First-principles data

Calculations on intermetallic HfPt₂Ga (P6₃/mmc) with DFT (PBEsol) yield a volume of the conventional unit cell (8 atoms) of 134.1 Å³. Calculations on fcc titanium with GFN1-xTB (tight binding) yield a unit cell volume (4 atoms) of 73.47 Å³. With DFT (PBEsol), we obtain for intermetallic Pt₃Cd₃Pb₂ (Pmm2) a unit cell volume (Z = 1) of 162.0 Å³. Calculations on intermetallic ZnTiPt₂ (Fm3̄m) with DFT (PBE) yield a cell volume V (16 atoms) of 245.2 Å³. With r2SCAN meta-GGA, we obtain for intermetallic ZrRh₂Cu (Fm3̄m) a volume of the conventional unit cell (Z = 4) of 240.3 Å³. Calculations on ordered SnS₀.₅Te₁.₅ (P3̄m1) with rev-vdW-DF2 (remark: doubtful) yield a cell volume V (12 atoms) of 347.3 Å³ and a volume per atom of 28.94 Å³. With r2SCAN+rVV10, we obtain for intermetallic Li₃BaSr₂Bi₃ (P6₃/mcm) a unit cell volume of 548.3 Å³ and a number of formula units Z of 2. Calculations on In₂BP₃ (Imm2) with optB88-vdW yield a cell volume V (Z = 2) of 247.3 Å³ and a volume per atom of 20.61 Å³. Calculations on L21 HfPd₂Sn with DFT (PBEsol) yield a conventional cell volume of 277.3 Å³ and a number of atoms in the cell of 16. With HSE06+D3, we obtain for Cd2NF (I-42d) a volume of the unit cell (Z = 4) of 279.0 Å³. Calculations on In5As2Sb3 (R3m) with DFT (PBEsol) yield a unit cell volume (hexagonal axes, 30 atoms) of 960.7 Å³. Calculations on FeCo2Si2 (C2/m) with r2SCAN meta-GGA yield a conventional cell volume (20 atoms) of 212.4 Å³.